Calculated properties

According to DFT (r2SCAN), monoclinic KV5S8 (space group Cm) (at 300 kelvin) has a κ_L along a in a single 100 nm grain of 1.7 W m⁻¹ K⁻¹, an intragranular κ_lat along the b axis (grain size 100 nm) of 5.0 W m⁻¹ K⁻¹ and a c-axis lattice thermal conductivity of a single 100 nm grain of 1.6 W m⁻¹ K⁻¹.
At the DFT (r2SCAN) level, BaRhIrO6 (space group P312) (at 300 K) shows a κ_L along a in a single 100 nm grain of 4.5 W m⁻¹ K⁻¹, an intragranular κ_lat along the b axis (grain size 100 nm) of 4.5 W m⁻¹ K⁻¹ and a c-axis lattice thermal conductivity of a single 100 nm grain of 1.6 W m⁻¹ K⁻¹.